According to r2SCAN+rVV10, TaTl3S2 (space group P-6m2, no. 187) has a unit cell volume (6 atoms) of 143.4 Å³ and a volume per atom of 23.90 Å³. According to PBEsol, TiZrO4 (space group C2/m, no. 12) has a unit cell volume (24 atoms) of 318.2 Å³. According to TM, PdAuAg2 (space group P-3m1) has a unit cell volume (4 atoms) of 78.24 Å³. At the r2SCAN+rVV10 level, Hf3S5 (space group R-3m) shows a unit cell volume (hexagonal axes, Z = 24) of 3936 Å³. According to r2SCAN, LiFe6P4 (space group P-6m2) has a unit cell volume of 129.9 Å³, a number of formula units Z of 1 and a volume per atom of 11.81 Å³. According to r2SCAN, AgCa2LiBr6 (space group R3, no. 146) has a unit cell volume (hexagonal axes, 30 atoms) of 867.6 Å³ and a volume per atom of 28.92 Å³. At the r2SCAN+rVV10 level, Cs6SbOBr (space group F-43m, no. 216) shows a unit cell volume of 1490 Å³, a number of formula units Z of 4 and a volume per atom of 41.38 Å³. At the MACE-MPA-0 (machine-learned potential) level, Mo3Nb (space group P2/m, no. 10) shows a unit cell volume (4 atoms) of 65.10 Å³ and a volume per atom of 16.27 Å³. According to r2SCAN, PuGa2MnO8 (space group Cmmm, no. 65) has a unit cell volume of 258.0 Å³ and a number of formula units Z of 2. At the PBE level, CoSi2 (space group I4/mmm, no. 139) shows a unit cell volume of 71.97 Å³ and a number of formula units Z of 2. According to PBEsol, AlLa (space group Cmcm, no. 63) has a unit cell volume of 225.3 Å³, a number of atoms in the cell of 8 and a volume per atom of 28.17 Å³. At the PBEsol level, Y2C3N6 (space group C2/m) shows a unit cell volume (22 atoms) of 274.3 Å³. At the r2SCANh level, CdGa24PbAs26 (space group R3) shows a unit cell volume (hexagonal axes) of 3597 Å³ and a number of atoms in the cell of 156. According to MACE-MPA-0 (machine-learned potential), NbAs (space group I41md, no. 109) has a unit cell volume (Z = 4) of 139.6 Å³. According to MS-B86bl, BaRbSbCl6 (space group P312, no. 149) has a unit cell volume of 375.1 Å³, a number of formula units Z of 1 and a volume per atom of 41.67 Å³. At the LDA level, GaCu2BSe4 (space group I-4, no. 82) shows a unit cell volume of 295.7 Å³, a number of atoms in the cell of 16 and a volume per atom of 18.48 Å³.